Calculated properties

According to PBE+D3, zinc-blende ZnSe (space group F-43m) has a conventional cell volume of 181.5 Å³ and a number of formula units Z of 4.
At the DFT-r2SCAN level, Rh2ZnGa (space group P4/mmm) shows a conventional cell volume (Z = 1) of 53.44 Å³ and a volume per atom of 13.36 Å³.
At the DFT-r2SCAN level, RhNiV₆ (space group #200) shows a conventional cell volume (8 atoms) of 103.4 Å³.
At the GFN1-xTB (tight binding) level, cubic gallium phosphide shows a conventional cell volume of 180.3 Å³ and a number of formula units Z of 4.
At the DFT-r2SCAN level, Ti4Ir5Al (space group P4/mmm) shows a conventional cell volume (10 atoms) of 147.0 Å³.
At the DFT-PBE level, GeBiSbS₄ (space group #119) shows a conventional cell volume of 341.1 Å³ and a number of formula units Z of 2.
At the DFT-PBEsol level, silver selenide (space group #224) shows a conventional cell volume of 175.0 Å³, a number of atoms in the cell of 6 and a volume per atom of 29.16 Å³.
According to r2SCAN+rVV10, kesterite-type ZnCu₂GeTe₄ has a conventional cell volume (Z = 2) of 428.8 Å³ and a volume per atom of 26.80 Å³.
According to DFT-HSE06, KScSe2 (space group P-3m1) has a conventional cell volume (4 atoms) of 105.8 Å³.
According to SevenNet-l3i5 (machine-learned potential), Al2Sn2O7 (space group C2/c) has a conventional cell volume of 591.3 Å³ and a number of atoms in the cell of 44.
At the HSEsol level, zirconium diantimonide (space group #140) shows a conventional cell volume of 279.8 Å³ and a number of formula units Z of 4.
According to r2SCAN+U, VNb₂O₅ (space group #14) has a conventional cell volume (32 atoms) of 363.2 Å³.
According to DFT-PBEsol, Fe₂NdSi₂ (space group #139) has a conventional cell volume (10 atoms) of 148.4 Å³ and a volume per atom of 14.84 Å³.
At the r2SCAN+D3(BJ)+SOC level, O (space group Cmme) shows a conventional cell volume (8 atoms) of 94.35 Å³.
According to rVV10, In₂Si₂Te₃S₃ (space group #8) has a conventional cell volume of 548.2 Å³ and a number of atoms in the cell of 20.
According to r2SCAN+rVV10, MoWSe₄ (space group #164) has a conventional cell volume (12 atoms) of 247.9 Å³.
At the DFT-r2SCAN level, Ga₃AlPt₄Mg₂ (space group #25) shows a conventional cell volume of 166.7 Å³ and a number of formula units Z of 1.
At the DFT-r2SCAN level, wurtz-stannite copper zinc silicon sulfide shows a conventional cell volume (Z = 2) of 286.6 Å³ and a volume per atom of 17.91 Å³.
At the DFT (LDA) level, ZnMgO₂ (space group #166) shows a conventional cell volume (hexagonal axes) of 110.9 Å³ and a number of formula units Z of 3.
According to MACE-MPA-0 (machine-learned potential), NiAgS₂ (space group #194) has a conventional cell volume (8 atoms) of 143.1 Å³ and a volume per atom of 17.89 Å³.
According to DFT-r2SCAN, Cd₄OSe₃ (space group #31) has a conventional cell volume of 403.2 Å³ and a number of formula units Z of 2.
At the DFT-PBE level, tetrairon nitride (space group #221) (remark: doubtful) shows a conventional cell volume of 54.68 Å³, a number of formula units Z of 1 and a volume per atom of 10.94 Å³.
According to DFT-r2SCAN, PdIn2 (space group I4/mcm) has a conventional cell volume of 246.3 Å³, a number of formula units Z of 4 and a volume per atom of 20.53 Å³.
At the DFT-PBE level, NiYB₂C₂ (space group #139) shows a conventional cell volume of 460.8 Å³ and a number of atoms in the cell of 48.
At the DFT-r2SCAN level, Co₂La₂BC₃ (space group #1) shows a conventional cell volume of 110.8 Å³ and a number of atoms in the cell of 8.
According to PBE+D3(BJ), Sb₄SeS₃Te₂ (space group #6) has a conventional cell volume of 267.1 Å³, a number of formula units Z of 1 and a volume per atom of 26.71 Å³.
According to SevenNet-0 (machine-learned potential), Bi₃Fe₄V₄Sb (space group #215) has a conventional cell volume (Z = 1) of 208.0 Å³.
According to r2SCAN+D3(BJ), Zr₂TiS₂Se₄ (space group #12) has a conventional cell volume of 421.2 Å³ and a number of formula units Z of 2.
At the DFT-PBE level, W₄Ti₃ (space group #69) shows a conventional cell volume (28 atoms) of 458.7 Å³.
At the r2SCAN+rVV10 level, gallium nitride (space group #187) shows a conventional cell volume (4 atoms) of 52.56 Å³ and a volume per atom of 13.14 Å³.
At the DFT-PBEsol level, half-Heusler BiMgCu shows a conventional cell volume of 254.3 Å³ and a number of atoms in the cell of 12.
According to DFT-r2SCAN, In₅Mg₃Au₄ (space group #215) has a conventional cell volume (12 atoms) of 271.6 Å³.